Computed values

Crystal, Space group, Case, Theory, Remark, Result
C17H13FO2, P-1, -, r2SCAN+rVV10, -, mean Bader basin volume (C) 10.2 Å³; mean Bader basin volume (H) 6.0 Å³; mean Bader basin volume (O) 14.8 Å³; mean Bader basin volume (F) 15.7 Å³
Pt2CuCa7O12, C2, -, DFT-HSE06, -, calculated band gap 3.18 eV
Cu4IrMo, F-43m, -, rSCAN, -, density of states within about 0.2 eV of the Fermi level 0.751 states/eV per atom
Pd2NbTe3, P21/m, -, r2SCAN+rVV10, -, states at the Fermi level 0.47 per eV per atom
AlTi63, Fmm2, -, DFT-r2SCAN, -, bulk modulus 118 GPa
ZnCdHg2S4, Cm, -, DFT-r2SCAN, -, volume 24.1 Å³/atom
calcium bromapatite (Ca5P3O12Br), -, at T = 300 K, DFT-r2SCAN, -, lattice thermal conductivity within one 100 nm grain (a) 1.3 W/(m K); lattice thermal conductivity within one 100 nm grain (b) 1.3 W/(m K); lattice thermal conductivity within one 100 nm grain (c) 1.5 W/(m K)
V3SrBa2O9, P1, -, PBE+U, -, volume 13.1 Å³/atom
Ti2Se3, Cc, -, DFT-r2SCAN, -, mean Bader basin volume (Ti) 10.1 Å³; mean Bader basin volume (Se) 27.1 Å³
SrCu2Se2, I4/mmm, on the lattice of SrCu2S2, DFT-HSE06, -, calculated smallest direct gap 1.462 eV
LiTl2CoF6, Fm-3m, -, DFT-r2SCAN, the magnetic order is undecided, largest atomic moment 3.09 μB; magnetisation 0.34 T; lead of parallel spins over the best other order -3 meV per magnetic atom
In4GaP5, I-4, -, DFT-PBEsol, -, bulk modulus 70 GPa
PaBiK2O6, Fm-3m, -, r2SCAN + SOC, -, valence split off energy 0.018 eV; valence spin splitting 0.00 meV; valence spin splitting coefficient α 0.00 eV Å; conduction spin splitting 0.00 meV; conduction spin splitting coefficient α 0.00 eV Å
CoSc2As, P21/m, -, DFT-r2SCAN, -, field gradient Vzz (Co) 7.55 ×10²¹ V/m²; field gradient's asymmetry (Co) 0.03; quadrupole coupling size (Co) 76.7 MHz; highest NQR line (Co) 16.4 MHz; field gradient Vzz (As) 4.23 ×10²¹ V/m²; field gradient's asymmetry (As) 0.56
La2YBiTe2, Imm2, -1.2% uniaxial strain along [001], r2SCAN+SOC, -, density of states within about 0.2 eV of the Fermi level 0.546 states/eV per atom
SbB3O6, C2, -, DFT-r2SCAN, -, largest longitudinal e 0.91 C/m²; largest longitudinal d 15.2 pC/N; largest shear d 26.7 pC/N; size of hydrostatic d 12.5 pC/N; largest longitudinal g 277 mV m/N; largest thickness coupling k2 12.2 %